Simulation summary

| formula | space group | method | remark | result |
|---|---|---|---|---|
| AlB3N4 | P-43m, No. 215 | DFT-LDA | - | cell volume (Z = 1) 54.31 Å³ |
| Ba2PtH6 | I4/mmm, No. 139 | r2SCAN meta-GGA | - | cell volume (Z = 2) 267.7 Å³ |
| C4H11B10ClNO3Re | P1, No. 1 | r2SCAN+rVV10 | - | cell volume (62 atoms) 660.3 Å³; volume per atom 10.65 Å³ |
| C3H16Cd2N2O14S3 | P-1, No. 2 | r2SCAN+rVV10 | - | cell volume (Z = 2) 724.0 Å³; volume per atom 9.050 Å³ |
| Cd2AlBiO6 | R3, No. 146 | r2SCAN meta-GGA | - | cell volume (hexagonal axes) 372.6 Å³; number of formula units Z 3; volume per atom 12.42 Å³ |
| In4Al3PAs6 | R3m | rev-vdW-DF2 | - | cell volume (hexagonal axes) 1109 Å³; number of atoms in the cell 42 |
| URuGa5 | P4/mmm, No. 123 | GGA-PBEsol | not the ground state | cell volume (Z = 1) 122.4 Å³ |
| C5H6ClN3 | P21/c, No. 14 | r2SCAN+rVV10 | - | cell volume 608.4 Å³; number of atoms in the cell 60 |